First-principles data

compound	symmetry	system	method	remark	result
C18H28Br2	P-1	-	r2SCAN+rVV10	-	energy above the convex hull 65 meV per atom; atomization energy per atom 4.45 eV per atom; volumetric mass density 1.60 g/cm³
CuFeMnGe2(001) surface	Pmma	outermost layer a half layer of Cu, subsurface Fe	r2SCAN	-	WF 4.6 eV
PtCoAsO6	P-31c	-	r2SCAN+U	-	magnetic moment 0.4 μB per atom
SnCd2S3	C2/c	-	PBEsol	-	V/N 21 Å3/atom
Rh5Hf2As	Pbam	-	r2SCAN	-	α_s (opaque sample) 45 %; daylight transmission at 10 nm thickness 17 %; width of the hyperbolic region 0.00 eV; absorptive part ε_2 of the interband dielectric function averaged from 800 to 2500 nm 35
LaInGeS4	P21	-	r2SCAN+rVV10	-	n-type DOS effective mass 1.4 m₀; effective density of states in the conduction band at room temperature 4.1e+19 cm⁻³; splitting between the lowest and second-lowest conduction bands 0.35 eV; m_h 0.80 m₀; hole density-of-states effective mass 1.4 m₀; valence-band effective DOS at room temperature 4.2e+19 cm⁻³
Rh2CrAl	P4/mmm	-	r2SCAN + SOC	-	magnetic anisotropy energy density -0.72 MJ/m³; E_MCA -0.24 meV per magnetic atom
ZnCdS2	Pmc21	Li-on-Zn substitution, at the chemical potential limit most favorable to the defect	r2SCAN with HSE06 band edges	-	formation energy ΔE_f with the Fermi level at the center of the bandgap 0.11 eV
CaGeO3 wollastonite	-	Si-on-Ge substitution	r2SCAN, against HSE06's band edges	-	donor energy level below the bottom of the conduction band 4.73 eV; energy separation between the deepest defect level and the nearest band edge 0.69 eV
Mg4Sc3S8	C2/m	-	r2SCAN	-	resistivity–mean free path product along the worst axis 69.2 ×10⁻¹⁶ Ω m²
CoNbHfSi2	C2/m	-	r2SCAN	-	V/N 15 Å3/atom
Cr2AlAg2S6	C2/m	-	r2SCAN	-	ratio of bulk modulus to shear modulus 3.96; longitudinal speed of sound 4.60 km/s; transverse sound velocity 2.00 km/s; average speed of sound 2.26 km/s; Debye temperature (Θ_D) 247 K; lower limit of lattice thermal conductivity 0.64 W/mK
BiPdNd2	P21/c	NM calculation	r2SCAN	-	volumetric mass density 9.02 g/cm³; DOS(E_F) 0.75 per eV per atom
GaNiO3	P-1	temperature: 300 K	r2SCAN+U	-	median free path of the heat carriers 57 nm; median group speed of heat-conducting phonon modes 3.9 km/s; median lifetime of the phonons responsible for heat conduction 12 ps
Er2TbTl3Se6	C2/m	-	r2SCAN+rVV10	-	m_e* along a 0.62 m₀; b-axis electron effective mass 0.65 m₀; m_e* (⊥ ab) 1.1 m₀
CdGeAs2(101)/AgInS2(101), coincidence cell 2	-	-	r2SCAN+rVV10	-	separation work 0.68 J/m^2; closest atomic contact across the interface 2.55 Å; interface dipole energy -1.10 eV
CdPb3Se2Te2	R3m	-	PBEsol	doubtful	⟨ε_∞⟩ 9.358; mean long-wavelength refractive index 3.059
CoPtGeSi	P4mm	fixed PtTiGeSi cell	r2SCAN+SOC	doubtful	electronic DOS in a window of about ±0.2 eV centered on the Fermi energy 0.506 states/eV per atom
In4AlP4As	I-4m2	-	PBEsol	-	elastic stiffness constant C13 53.58 GPa; elastic stiffness constant C33 95.15 GPa; elastic stiffness constant C44 43.19 GPa; Poisson's ratio (Voigt–Reuss–Hill average) 0.291; empirically predicted hardness H_V 4.983 GPa; polycrystalline P-wave velocity 4.945 km/s
CuBaO2	Pnma	-	r2SCAN+U	-	decomposition energy (negative if stable) 26 meV per atom
Nb4Sn3	I4/mmm	-	r2SCAN	-	elastic stiffness constant C11 219 GPa; elastic stiffness constant C12 112 GPa; elastic stiffness constant C13 103 GPa; elastic stiffness constant C33 245 GPa; elastic stiffness constant C44 72.1 GPa; elastic stiffness constant C66 104 GPa
SnNdRbBr6	P312	Sn-119 Moessbauer spectrometry	r2SCAN+rVV10	-	Sn IS vs. CaSnO3 or SnO2 4.23 mm/s; tin quadrupole splitting Δ -0.01 mm/s; principal EFG component V_zz at the Sn site 0.143 ×10²¹ V/m²; Sn-site field-gradient asymmetry parameter 0.00
Sc6CS2	P21/c	-	r2SCAN	-	modulus of rigidity (G) 52.1 GPa; Young's modulus 129 GPa; Poisson's ratio (μ) 0.24; volumetric mass density 3.41 g/cm³; B 80.9 GPa; universal anisotropy 0.25
Sn2Al2S5	Pna21	-	r2SCAN	-	m_e* 0.71 m₀
RhSc2GeSi	C2/m	-	r2SCAN	-	absorptive part ε_2 of the interband dielectric function averaged from 800 to 2500 nm 26
hexagonal Mn3Sn	P63/mmc	dilute Nb solute	r2SCAN	it replaces Mn; with a chemical potential of 0.0 eV for the replaced atom	solution energy E_sol (elemental solute reference) -0.10 eV
CrZnBaF7	P21/c	-	HSE06	-	calculated minimum direct energy gap 5.79 eV
Ti2WNi	Fm-3m	neutral Ti-on-Ni antisite, 32-atom cell, from the pure elements	r2SCAN+rVV10	-	E_f 0.8 eV
IrFe2	Cmcm	-	PBEsol	-	Drude plasma energy ħω_p in the majority-spin channel 4.2 eV; N(E_F) for majority spin 0.46 per eV per atom; λ_ep for majority-spin carriers 0.37; λ_tr (majority spin) 0.37; spin-resolved plasma frequency (minority channel) 3.0 eV; Fermi-level DOS of minority-spin electrons 0.62 per eV per atom
Ba2RhPd3As4	P-4m2	-	r2SCAN	-	width of the hyperbolic region 0.03 eV; absorptive part ε_2 of the interband dielectric function averaged from 800 to 2500 nm 25
In4NAs3	P21	Fe-on-In substitution (site 2 of 4), 1 out of 16	r2SCAN	doubtful: the moment doesn't fit the electron count, so bands are partly filled on this k-mesh	net μ_spin per cell 3.153 Bohr magnetons; highest spin magnetic moment among all atomic sites 3.100 Bohr magnetons
Zn2TlCsP2	P-3m1	-	LDA	-	min. optical phonon freq. at Γ (imag. as negative) 37.23 cm⁻¹